Calculated properties

Within HSE06, zinc platinum oxide (ZnPtO₂) (space group C2/m) is found to have a computed direct band gap of 2.55 eV, a computed E_g (with SOC) of 1.24 eV, a calculated density of 10.73 g cm⁻³ and an energy above the convex hull of competing phases of 236 meV atom⁻¹. MnRu2Ir5 (space group I4/mmm) was studied in r²SCAN, where its density of states at the Fermi energy including spin-orbit interaction equals 0.80 per eV per atom and its cohesive energy with SOC equals 6.07 eV per atom. CsCl-type CaPd (space group Pm-3m) was studied in r²SCAN, where its Raman efficiency dS/dΩ of the most intense line equals 0 ×10⁻⁹ per cm per sr and its Raman efficiency (total) equals 0 ×10⁻⁹ per cm per sr. Sm₄Si₂O₇S₃ (space group I4₁/amd) (temp. 300 K) was studied in r²SCAN, where its wavenumber below which vibrational modes carry 50% of the heat current equals 49 cm⁻¹ and its wavenumber below which vibrational modes carry 90% of the heat current equals 175 cm⁻¹.